Task: estimate the SCAN+rVV10 result for PbTlSbBr₆ (space group P312, trigonal).
Answer: unit cell volume (Z = 1) 334.3 Å³

Q: What does r2SCAN meta-GGA give for Y3B (space group R-3m)?
A: The unit cell volume (hexagonal axes) is 597.8 Å³ and the number of atoms in the cell is 24.